Crystal; Space group; System; Functional; Remark; Net magnetic moment [μB per atom]
Cr2Mo2V5; P-1; -; DFT (r2SCAN); -; 0.00
SnU3K2S8; R3m; -; r²SCAN+rVV10; -; 0.43
Ir3MnSc2; P-3m1; -; DFT-LDA; -; 0.72
Cu4Ni2PtRh; Fmm2; -; AM05; -; 0.19
NbO2I; Ama2; -; r²SCAN+rVV10; -; 0.00
Ga3AsS3; R3m; -; DFT (r2SCAN); -; 0.00
NiCoScP2; I-4m2; -; DFT (r2SCAN); -; 0.00
B2P2O7F2; C2; -; DFT (r2SCAN); -; 0.00
InPt2Ge; Pmn21; -; DFT (r2SCAN); -; 0.00
ordered GaAs0.25P0.75; Amm2; -; r²SCAN+rVV10; -; 0.00
VTiNb2O8; Imm2; -; hybrid DFT (HSE06); -; 0.25
Co4Rh5; I4/mmm; -; DFT (r2SCAN); -; 1.37
LaCeSe3; Pnma; -; r²SCAN+rVV10; -; 0.00
N2H8OsBr6; I4/mmm; -; r²SCAN+rVV10; -; 0.00
Mn3Ta2Si; P63/mmc; -; DFT (r2SCAN); -; 0.00
MnFe2PtNi2; P4mm; (110) surface, 3.7 Å film; DFT (PBEsol); not the ground state; 1.94